Computed values

monoclinic GaNbO4 [C2/m], neutral oxygen monovacancy (V_O), site 4i at 0.14 0 0.02, O-rich by DFT (r2SCAN) -> formation energy before relaxation 6.58 eV, change in total magnetic moment 0.0 μ_B
ZrNBr [Pmmn] by r2SCAN+rVV10 -> ΔE_hull 43 meV per atom, cohesive energy of the solid 5.99 eV per atom, ρ_calc 4.77 g/cm^3
tetragonal LaNiP2Ru [I-4m2] by r2SCAN + spin-orbit coupling -> m_orb(Ru) for M ∥ c -0.015 μ_B, m_orb(P) for M ∥ c 0.002 μ_B, orbital moment of La for a-axis magnetisation 0.000 μ_B, orbital moment of Ni for a-axis magnetisation 0.005 μ_B
cubic ordered Mg0.25Cd0.75Te [P-43m] by r2SCAN+rVV10 -> ΔHf -0.64 eV per atom